First-principles data

r2SCAN predicts that Pd₇V in I4/mmm has a maximum sphere-projected spin moment of 1.44 μB. r²SCAN+rVV10 predicts that Br₆La₂Rb in C2/m has a maximum sphere-projected spin moment of 0.14 μB. r2SCAN gives Ca3CrTa3N8 in R-3m a maximum sphere-projected spin moment of 2.37 μB. r2SCAN gives Ge₄La₂V₃ in P2₁/c a maximum sphere-projected spin moment of 1.98 μB and an energy by which the best altermagnetic configuration is favored over the best non-altermagnetic one of -22 meV per magnetic atom. r²SCAN+U predicts that CoNa₂O₄Sr in I4̄ has a maximum sphere-projected spin moment of 2.13 μB. r²SCAN+rVV10 predicts that CoSb₂Y₅ in Pnma has a maximum sphere-projected spin moment of 1.08 μB and an energy by which the best altermagnetic configuration is favored over the best non-altermagnetic one of -23 meV per magnetic atom. r2SCAN gives Ba₈In₂Zn in C2/m a maximum sphere-projected spin moment of 0.21 μB. r²SCAN+rVV10 predicts that La₃NpS₈Tl₃ in R3̄m has a maximum sphere-projected spin moment of 2.94 μB. r²SCAN+U predicts that CuO₁₀P₂V₂ in P2₁/c has a maximum sphere-projected spin moment of 0.75 μB and an energy by which the best altermagnetic configuration is favored over the best non-altermagnetic one of -2.2 meV per magnetic atom. r2SCAN gives F₆KNaRh in P312 a maximum sphere-projected spin moment of 0.59 μB. r2SCAN gives Ba4TiIrO8 in Cmmm a maximum sphere-projected spin moment of 0.45 μB. r²SCAN+U gives Ag2CoPdF6 in P-1 a maximum sphere-projected spin moment of 2.61 μB. r²SCAN+rVV10 predicts that NiNpRbS₃ in P2₁/m has a maximum sphere-projected spin moment of 3.15 μB. r²SCAN+rVV10 predicts that ZnMnTe2 in P-4m2 has a maximum sphere-projected spin moment of 4.31 μB. r²SCAN+U+rVV10 predicts that Ca2CuO2Br2 in I4/mmm has a maximum sphere-projected spin moment of 0.59 μB.